IrPt5Zn6 in P2/m | DFT-r2SCAN | energy above hull: 15 meV/atom | cohesive energy: 4.25 eV/atom | states at Fermi level: 0.25 per eV per atom | unenhanced Sommerfeld coefficient: 7.1 mJ/(mol K²) | density: 15.37 g/cm³ | formation energy with spin-orbit coupling: -0.522 eV/atom
Y3CuSe2 in C2/m | DFT-r2SCAN | energy above hull: 51 meV/atom | cohesive energy: 4.96 eV/atom | states at Fermi level: 0.61 per eV per atom | unenhanced Sommerfeld coefficient: 8.64 mJ/(mol K²) | density: 5.66 g/cm³